Computed values

| crystal | symmetry | system | method | remark | result |
|---|---|---|---|---|---|
| monoclinic Tl2PbHgO2 | P21/m | - | r2SCAN with spin–orbit coupling | - | r2SCAN gap with the coupling 0.30 eV |
| monoclinic Na2MgPaS4 | P2/m | - | HSE06 | - | sizes of the largest moments within atomic spheres (Pa) 0.90 μB |
| hexagonal GdHBrCl | P-6m2 | - | r2SCAN+rVV10 | - | hole mass (in the ab plane) 2.3 m_e; hole mass (along c) 8.7 m_e |
| rhombohedral PtPdCoNi3 | R3m | - | EAM (force field) | - | elastic Debye temperature 357.6 K |
| Na4Au2BiP | Amm2 | - | r2SCAN shifted to the HSE06 gap | - | refractive index at long wavelengths 3.62; electronic permittivity 13.1; refractive index at 589 nm 3.62; birefringence at long wavelengths 1.575; birefringence at 589 nm 2.254; onset of direct absorption at 1 per μm 1.00 eV |
| CuCoIn2Se5 | Pm | - | r2SCAN+rVV10 | - | energy of formation -0.47 eV/atom |
| orthorhombic CaYPtAu | Amm2 | - | r2SCAN | - | states at the Fermi level 0.65 per eV per atom |
| triclinic ZnGa2TeSe3 | P1 | - | r2SCAN | signs depend on the cell's orientation | second-harmonic coefficient (d33) -3.72 pm/V; second-harmonic coefficient (d31) 1.51 pm/V; second-harmonic coefficient (d16) 1.31 pm/V; second-harmonic coefficient (d22) 0.99 pm/V |
| MgCu2Zn6 | Immm | - | r2SCAN | - | nearest neighbours (Zn–Zn) 2.39 Å; nearest neighbours (Cu–Zn) 2.61 Å; nearest neighbours (Mg–Zn) 2.77 Å |
| AlN | - | hafnium substituting for aluminum adjacent to gallium substituting for aluminum | HSE06 | - | net spin moment (charge +1) 0 μB; net spin moment (charge 0) 1 μB; net spin moment (charge -1) 0 μB |
| IrAu3Zn4 | P4/mmm | - | r2SCAN | - | energy of formation -0.23 eV/atom |
| tetragonal MgIn2Se4 | I-4 | - | LDA | - | energy of formation -0.70 eV/atom |